First-principles data

GaAl₂PAs₂ (Imm2), under biaxial strain of -1% in the (100) plane
functional: PBE0@PBE
theoretical energy gap: 2.6 eV

Ca(SH)₂ (calcium hydrosulfide) (P-3m1)
functional: r2SCAN+rVV10
1s-projected electron count per H site in the occupied bands: 0.5
occupied H 1s band center relative to the valence band maximum: -4.47 eV
3p-projected electron count per S site in the occupied bands: 5.0
occupied S 3p band center relative to the valence band maximum: -1.76 eV

VWSi₂ (P2/m)
functional: r²SCAN
average volume per atom: 14 Å^3/atom

Tl2Cd2TeO6 (C2/m)
functional: r²SCAN
5s-projected electron count per Te site in the occupied bands: 0.7
occupied Te 5s band center relative to the valence band maximum: -9.55 eV
5p-projected electron count per Te site in the occupied bands: 1.3
occupied Te 5p band center relative to the valence band maximum: -5.19 eV
2p-projected electron count per O site in the occupied bands: 5.1
occupied O 2p band center relative to the valence band maximum: -2.62 eV

Ca2TiSn2O8 (C2/m)
functional: r2SCAN shifted to the HSE06 gap
n(0): 1.92
clamped-ion dielectric permittivity ε(∞): 3.69
index of refraction at 589 nm: 1.96
static electronic birefringence: 0.091
Δn at 589 nm: 0.106
Vd: 30

Ag₂Sn (P-62m), Pb-on-Ag substitution (13-fold site), site fraction 1/18
functional: GGA-PBEsol
substitution energy: 0.5 eV

C₈H₁₂N₂NiO₄S (Pmc2₁)
functional: r2SCAN+rVV10
hole mass along the a-axis: 1.7 m0
mh* (∥ c): 28 m0

film of triclinic HZO(001) [baddeleyite (001)] on strontium metaantimonate (10-12)
functional: r2SCAN+rVV10
ideal work of separation: 1.67 J m-2
minimum interfacial distance: 1.97 Å
interface dipole: -0.07 eV

a-Ti₀.₇₈Ba₀.₂₂O₁.₇₈
functional: r2SCAN with HSE06's shift
remark: a learned potential made the glass
theoretical Tauc gap energy ET: 4.275 eV
index of refraction at 633 nm: 2.193

BaAg₂TiS₄ (I222)
functional: HSE
theoretical energy gap: 1.3 eV

1T-HfS2 (P-3m1)
functional: r2SCAN+SOC
remark: The undoped crystal's own electrons and holes change the coefficient by 10 μV/K or more up to 10¹⁸ per cm³ at 900 K, and the second set's often at heavier doping and lower temperature too. Those values hang on the gap, and on giving electrons and holes the same relaxation time. r2SCAN usually makes a gap too narrow. HSE06 gives these bands a gap of 1.84 eV
relaxation-time-normalized electrical conductivity of the undoped crystal at 600 K: 4.4e-05 ×10¹⁸ per Ω m s
relaxation-time-normalized electrical conductivity of the undoped crystal at 900 K: 0.0059 ×10¹⁸ per Ω m s

SnAs (tin arsenide) (P6₃/mmc)
functional: M06-SX
density of states within about 0.2 eV of the Fermi energy: 0.190 states/eV per atom

SrLaAgTe₂Se (Cmcm)
functional: r2SCAN+rVV10 and r2SCAN
average longitudinal optical (LO) phonon energy: 20 meV

KLi₂SbS₄ (I-42m), under +4.5% shear between [110] and [001]
functional: HISS
theoretical energy gap: 3.8 eV

Ti₃TaSe₈ (R-3m)
functional: r2SCAN+rVV10
electronic DOS at the Fermi energy: 0.42 per eV per atom

ordered Ca₂N₂Se₀.₅S₀.₅ (C2)
functional: HSE
ΔHf: -1.1 eV atom⁻¹

Bi3O2(AsO4)2 (P-1)
functional: r²SCAN
CBM effective mass: 3.90 m0

SrSnTeO₆ (P312)
functional: r²SCAN
elastic stiffness constant C11: 229 GPa
elastic stiffness constant C12: 109 GPa
elastic stiffness constant C13: 53.0 GPa
elastic stiffness constant C33: 104 GPa
elastic stiffness constant C44: 41.3 GPa
elastic stiffness constant C15: -14.9 GPa

Mg3TiNi2 (Fd-3m)
functional: r²SCAN
ħω_p: 2.7 eV
Fermi-surface rms of the electron group velocity: 0.32 ×10⁶ m/s
Allen–Dynes logarithmically averaged phonon energy: 23 meV
Allen–Dynes root-mean-square phonon frequency ω2: 26 meV
product λ⟨ω²⟩ of electron-phonon coupling strength and mean-square phonon energy: 120 meV²
energy below which phonons contribute 50% of the EPC constant λ: 24 meV

Zr6RuBi2 (P-62m)
functional: r²SCAN
bare intraband plasma frequency ħω_p: 2.98 eV
minimum Drude plasma frequency over polarization directions: 1.88 eV
lowest plasmon frequency: 16.73 eV
solar absorptance αs (opaque): 45 %
visible transmittance T_vis at a film thickness of 10 nm: 24 %
width of the hyperbolic frequency range: 0.00 eV

LaIr₂P₂ (I4/mmm)
functional: r²SCAN
mean Bader charge on lanthanum atoms: 1.67 e
mean Bader charge on iridium atoms: -0.60 e
mean Bader charge on phosphorus atoms: -0.23 e

NiF₂ (nickel fluoride) (Pbcn)
functional: r2SCAN+U shifted to the HSE06 gap
n(0): 1.56
clamped-ion dielectric permittivity ε(∞): 2.44
index of refraction at 589 nm: 1.57
static electronic birefringence: 0.020
Δn at 589 nm: 0.021
Vd: 66
lab value: NiF2 (P42/mnm): refractive index = 1.56

Y₅Rh₄In (P4/mmm)
functional: r²SCAN
mean Bader charge on yttrium atoms: 1.58 e
mean Bader charge on rhodium atoms: -1.69 e
mean Bader charge on indium atoms: -1.16 e

In2Li2SrP2 (R-3m)
functional: rSCAN
density of states within about 0.2 eV of the Fermi energy: 0.147 states/eV per atom

Pd₃B (Pnma), Ag-on-Pd substitution (14-fold site), doped with 8.33% silver
functional: r²SCAN
density of states within about 0.4 eV of the Fermi energy: 0.361 states/eV per atom

In2AlP2As (I-4m2)
functional: r²SCAN
CBM effective mass: 0.11 m0

Ba₄PdTi₂O₁₀ (Cmce)
functional: r²SCAN
EFG tensor eigenvalue Vzz for Ti: 0.65 ×10²¹ V/m²
titanium electric field gradient (EFG) asymmetry parameter: 0.77
magnitude of the Ti quadrupole coupling constant: 3.88 MHz
highest ν_NQR(Ti): 0.779 MHz

BaSrCuGeSi₂ (Fmmm)
functional: r²SCAN
EFG tensor eigenvalue Vzz for Ge: 5.67 ×10²¹ V/m²
germanium electric field gradient (EFG) asymmetry parameter: 0.85
magnitude of the Ge quadrupole coupling constant: 26.9 MHz
highest ν_NQR(Ge): 4.20 MHz
EFG tensor eigenvalue Vzz for Si: 2.17 ×10²¹ V/m²
silicon electric field gradient (EFG) asymmetry parameter: 0.90

C₁₀Cl₄N₄S₄ (P2₁/c)
functional: DFT-LDA
remark: doubtful
orientationally averaged effective hole mass (harmonic average): 8.950 m0

Ti₄S₃O₃ (C2)
functional: PBEsol+SOC
magnetic moment per atom: 0.1 μB/atom

wurtzite gallium nitride (P6₃mc), C-on-N substitution complexed with a Sn-on-Ga substitution
functional: HSE
total spin moment for q = +1: 1 Bohr magnetons
total spin moment for q = 0: 0 Bohr magnetons

Fr₂H₂Se (C2/c)
functional: r2SCAN+rVV10
E(VB) − E(VB−1): 0.00 eV